crystal, space group, system, theory, remark, result
LaI3, Cmcm, -, r2SCAN+rVV10, -, mh* (DOS) 0.95 m_e; 300 K effective density of valence-band states NV 2.3e+19 per cm³; VB1–VB2 splitting 0.33 eV
UNBr, P4/nmm, -, r2SCAN+rVV10, -, modulus of rigidity 37.7 GPa; Young's modulus E 90.3 GPa; Poisson's ratio 0.20; theoretical density 9.21 g/cm³; incompressibility K 26.7 GPa; elastic anisotropy (universal index) 6.3
tetragonal La₂YGe₂, No. 127, -, DFT-r2SCAN, -, K0 63 GPa
Al2(CN2)3, R-3c, Co on Al's site, r2SCAN with HSE06 band edges, -, donor level (+/0) above Ev 0.70 eV; donor level (+/0) below Ec 3.47 eV; acceptor level (0/-) above Ev 2.21 eV; acceptor level (0/-) below Ec 1.96 eV
rhombohedral Pb₆CdSTe₆, No. 160, -, PET-MAD-S 1.6 (machine-learned potential), -, K0 42 GPa
monoclinic ScSeF, No. 12, +0.75% isotropic strain within the (001) plane, rVV10, -, lowest optical phonon frequency at Γ (imaginary shown as negative) 85.08 cm^-1
tetragonal SrAuN, No. 129, -, DFT-HSE06, -, theoretical band gap Eg 0.00 eV
monoclinic Ti₅ZnGa₂, No. 12, -, DFT-r2SCAN, -, lattice parameter along the a axis 5.659 Å; cell length b 5.659 Å; cell parameter along the c axis 8.382 Å
monoclinic SrYCoO₄, No. 5, -, r2SCAN+U, -, total magnetic moment per atom 0.00 μB per atom
orthorhombic C₄H₈Cl₃MnN, No. 36, -, r2SCAN+rVV10, has imaginary modes, wavenumber of the most imaginary phonon mode -85 cm^-1; frequency of the highest phonon mode 3396 cm^-1; maximum ωLO(Γ) 3396 cm^-1
trigonal BaSrPbCl₆, No. 163, -, r2SCAN+rVV10, -, theoretical band gap Eg 4.97 eV
tetragonal HfRu₂Sb₂, No. 139, -, DFT (LDA), without LO-TO splitting, ω_max(Γ) 287 cm^-1
Fe3F8·2H2O, P-1, -, r2SCAN+U, -, first moment of the normalized iron partial phonon density of states 256 cm^-1; first moment of the normalized oxygen partial phonon density of states 391 cm^-1; first moment of the normalized hydrogen partial phonon density of states 1687 cm^-1; first moment of the normalized fluorine partial phonon density of states 283 cm^-1
hexagonal La₃ZnAlS₇, No. 173, Li-for-Zn substitution, DD-RSH-CAM, -, transition level (+/-) above Ev 0.75 eV; transition level (+/-) below Ec 2.93 eV
trigonal Mg₂Cd₂S₃Se, No. 156, -, PBEsol+D3, -, mean atomic volume 23.8 Å³ per atom
ErNbO4, C2/c, at 600 K, DFT-r2SCAN, -, cubic anharmonic force as a percentage of the harmonic force at classical thermal displacements 20; 4ph percentage of the scattering rate of heat-carrying modes 13; Wigner coherence term as a percentage of total κL 22